DFT results

- AlCdSbTe (Pmn2_1, No. 31): HSE06+D3 total magnetic moment 0.00 μB per formula unit
- AuTiS2 (gold titanium sulfide) (R-3m, No. 166): r2SCAN+rVV10 net moment per formula unit 0.00 μB
- KLiBeF4 (P63): r2SCAN+rVV10 total magnetic moment 0.00 μB per formula unit
- CsNa2Ag3P2 (R-3m): optB86b-vdW net magnetic moment 0.00 μB per formula unit
- intermetallic Fe5Al3 (Cmmm, No. 65): r²SCAN (remark: doubtful: it relaxed to a cell whose proportions differ from the given one's by over 8%) total spin moment 12.15 μB/formula unit
- Y3SbO7 (Cmcm, No. 63): r²SCAN total spin moment 0.00 μB/formula unit
- TmMn2Sn2 (I4/mmm): LDA+U (remark: another spin order may be lower) total magnetic moment 5.51 μB per formula unit
- Rb2MgU2Te6 (rubidium magnesium uranium telluride) (C2/m, No. 12): r2SCAN+rVV10 magnetic moment 0.00 μB per formula unit
- FeCo3S8 (iron cobalt sulfide) (R-3, No. 148): PW91 magnetic moment per formula unit 2.97 μB
- Re24Ni4Al (I-43m): GGA-PBE magnetic moment per formula unit 0.00 μB
- hexagonal SnFe3: OFR2 magnetic moment per formula unit 6.97 μB
- Zr2Mo6N3 (Pmma): r²SCAN total spin moment per formula unit 0.00 μB
- TiFe2Rh (F-43m): SCAN+rVV10 net moment 4.91 μB/formula unit
- Sr2InTaO6 (strontium indium tantalum oxide) (P2_1/m, No. 11): r²SCAN total magnetic moment 0.00 μB per formula unit
- Zn7Ta8WO28 (zinc tantalum tungsten oxide) (P1, No. 1): r²SCAN (remark: the magnetic order is undecided) total spin moment 2.00 μB per formula unit
- intermetallic Pt3RuNi4 (Pmm2, No. 25): AM05 (remark: another spin order may be lower) magnetic moment per formula unit 2.18 μB